Simulation summary

Calculations on Se1 Te1 Zr1 (P63mc) with r²SCAN+D3(BJ) yield a volume of the conventional unit cell (Z = 2) of 173.2 Å³.

Calculations on B1 H4 Na1 (P42/nmc) with r2SCAN yield a volume of the conventional unit cell of 107.0 Å³, a number of formula units Z of 2 and a volume per atom of 8.920 Å³.

With SevenNet-l3i5 (machine-learned potential), we obtain for Cd5ZnS5Se (P2) a volume of the conventional unit cell of 308.1 Å³ and a number of formula units Z of 1.

Calculations on Cu3 Sn1 (Pm-3m) with r²SCAN+D3(BJ) yield a volume of the conventional unit cell of 55.19 Å³ and a number of formula units Z of 1.

With PBEsol, we obtain for Ba1 La1 O6 Ru1 Sr1 (R3) (remark: not the ground state) a volume of the conventional unit cell (hexagonal axes) of 447.8 Å³, a number of formula units Z of 3 and a volume per atom of 14.93 Å³.

With r2SCAN, we obtain for CaBeSi (F-43m) a volume of the conventional unit cell of 247.9 Å³ and a number of formula units Z of 4.

Calculations on Ge1 O2 Zn1 (Cmc21) with rev-vdW-DF2 yield a volume of the conventional unit cell of 190.5 Å³ and a number of atoms in the cell of 16.

Calculations on Au3 Cd1 Pb1 (P3m1) with PET-OMAD-S (machine-learned potential) yield a volume of the conventional unit cell of 107.3 Å³ and a number of atoms in the cell of 5.

Calculations on Cl2 Cs1 K4 O2 Rb1 (P4/m) with optB88-vdW yield a volume of the conventional unit cell of 284.3 Å³ and a number of formula units Z of 1.

Calculations on Cu1 Ta3 (Pm-3m) with PBEsol yield a volume of the conventional unit cell (4 atoms) of 65.09 Å³.

With PET-OMat-S+D3(BJ) (machine-learned potential), we obtain for C16H12N8O2 (P-1) a volume of the conventional unit cell (Z = 1) of 367.9 Å³.

With r²SCAN+rVV10, we obtain for Rb1 Sc15 Te16 (P-3m1) a volume of the conventional unit cell (Z = 1) of 844.8 Å³.